First-principles data

Sb2O2(SO4) in P21212
functional: PBE
unit cell volume (Z = 2): 313.6 Å³

CsAg5Te4 in P2/c
functional: r2SCAN
unit cell volume (20 atoms): 590.0 Å³

Zr4Ta4CuAu3 in I4mm
functional: r2SCAN
unit cell volume (Z = 2): 451.1 Å³

Na2LaBiS4 in P2/m
functional: LDA
unit cell volume (Z = 1): 185.8 Å³

Cd2ZnSe3 in I-4m2
functional: PBE
unit cell volume: 331.5 Å³
number of atoms in the cell: 12

In3BiSe in P21/m
functional: r2SCAN
unit cell volume (Z = 2): 309.6 Å³

Mg4OTe3 in R3m
functional: r2SCAN
unit cell volume (hexagonal axes): 669.8 Å³
number of formula units Z: 3

RbC8 in P6/mmm
functional: PBEsol
unit cell volume (Z = 1): 119.6 Å³

ZnSnAs2 in P-4m2
functional: PBE
unit cell volume (4 atoms): 104.7 Å³

NiSnSb in Pmn21
functional: SevenNet-l3i5 (machine-learned potential)
remark: doubtful: it relaxed to a cell whose proportions differ from the given one's by over 8%
unit cell volume: 126.4 Å³
number of atoms in the cell: 6

RbMgAgTe2 in I-4m2
functional: SCAN
unit cell volume: 317.3 Å³
number of formula units Z: 2
volume per atom: 31.73 Å³

NH4PCl4 in P21
functional: r2SCAN+D4
unit cell volume (20 atoms): 361.8 Å³
volume per atom: 18.09 Å³

K3GaS3 in P21/c
functional: r2SCAN
unit cell volume: 780.9 Å³
number of formula units Z: 4

NbWMo2 in F-43m
functional: r2SCAN
unit cell volume: 259.2 Å³
number of atoms in the cell: 16
volume per atom: 16.20 Å³

Sc3ZrO in Cm
functional: r2SCAN
unit cell volume: 384.0 Å³
number of formula units Z: 4

KLaZr2O6 in Fm-3m
functional: PBEsol
unit cell volume: 560.3 Å³
number of atoms in the cell: 40

cubic perovskite PbSnO3 in Pm-3m
functional: LAK
unit cell volume (5 atoms): 68.83 Å³

SrNa in Pm-3m
functional: r2SCAN
unit cell volume: 93.64 Å³
number of atoms in the cell: 2

elpasolite Cs2KScCl6 in Fm-3m
functional: LDA
unit cell volume (Z = 4): 1171 Å³

TiNiAs in Pnma
functional: r2SCAN
unit cell volume: 163.3 Å³
number of atoms in the cell: 12

Ta4Si in P42/m
functional: r2SCAN
unit cell volume (Z = 8): 676.4 Å³

MnV2O4F2 in P42/mnm
functional: r2SCAN+U
unit cell volume (Z = 2): 191.5 Å³

GeSb2Se2Te2 in I-4m2
functional: MACE-MPA-0 (machine-learned potential)
unit cell volume (Z = 2): 402.8 Å³

Sc2RuIr in P4/mmm
functional: BEEF-vdW
unit cell volume (Z = 1): 66.97 Å³